Calculated properties

- trigonal K3Cd2PdF9 (P-3m1): r²SCAN field gradient Vzz (Cd) -0.41 ×10²¹ V/m², field gradient's asymmetry (Cd) 0.25
- tetragonal LaNiPdSbAs (P4/nmm): r²SCAN volume 19.9 Å³ per atom
- monoclinic MgAgInSi (Cm): HSE06 density of states within about 0.2 eV of the Fermi level 0.273 states/eV per atom, mean Fermi velocity 6.099 10⁵ m/s
- monoclinic Ti8Si2Sb (C2/m): r²SCAN resistivity times mean free path along worst axis 48.4 ×10⁻¹⁶ Ω m²